* ZnInGaO4 (Cmcm), electrons: r2SCAN + SOC Seebeck coefficient at 600 K (doping 1e+18 per cm³) -390 μV/K, Seebeck coefficient at 600 K (doping 1e+19 per cm³) -201 μV/K, Seebeck coefficient at 600 K (doping 1e+20 per cm³) -65 μV/K